Calculations on the Hg-Rh-Ni compound Hg<sub>4</sub>RhNi (space group No. 139) with DFT (PBEsol) yield a cell volume of 240.2 Å³ and a number of formula units Z of 2.

Calculations on As<sub>4</sub>Ba<sub>2</sub>Fe<sub>2</sub>OTi<sub>2</sub> (space group No. 139) with r2SCAN meta-GGA yield a cell volume V of 456.3 Å³, a number of formula units Z of 2 and a volume per atom of 20.74 Å³.

Calculations on Al<sub>2</sub>LiO<sub>5</sub>S<sub>2</sub>Y<sub>2</sub> (space group No. 71) with r2SCAN meta-GGA yield a volume of the conventional unit cell (24 atoms) of 313.7 Å³.

Calculations on the iron gallium chloride Fe<sub>2</sub>GaCl<sub>8</sub> (space group No. 8) with r2SCAN+U+rVV10 yield a volume of the unit cell of 558.1 Å³, a number of atoms in the cell of 22 and a volume per atom of 25.37 Å³.

Calculations on Ag (space group No. 225) with rSCAN yield a cell volume V of 68.94 Å³ and a number of atoms in the cell of 4.

Calculations on the yttrium gallium aluminum nitride Y<sub>2</sub>Ga<sub>2</sub>AlN<sub>5</sub> (space group No. 166) with r2SCAN+rVV10 yield a unit cell volume (hexagonal axes, 30 atoms) of 334.9 Å³.

Calculations on GaInSSe (space group No. 186) with MACE-MPA-0+D3(BJ) (machine-learned potential) yield a cell volume V of 209.7 Å³ and a number of atoms in the cell of 8.

With r2SCAN meta-GGA, we obtain for the Lu-Mg-Au-In compound Lu<sub>3</sub>MgAu<sub>2</sub>In<sub>3</sub> (space group No. 189) a unit cell volume of 200.1 Å³ and a number of atoms in the cell of 9.

With r2SCAN+rVV10, we obtain for Cl<sub>2</sub>IInSn (space group No. 1) a volume of the conventional unit cell (5 atoms) of 167.7 Å³.

With rVV10, we obtain for C<sub>5</sub>H<sub>8</sub>Cl<sub>8</sub>Nb<sub>2</sub>O<sub>5</sub> (space group No. 14) a unit cell volume (112 atoms) of 1763 Å³.

With r2SCAN meta-GGA, we obtain for Ti3Ag (space group P4/nmm) a unit-cell volume (8 atoms) of 137.8 Å³.

Calculations on the Sn-In compound SnIn (space group No. 12) with DFT (PBEsol) yield a unit cell volume (4 atoms) of 104.4 Å³.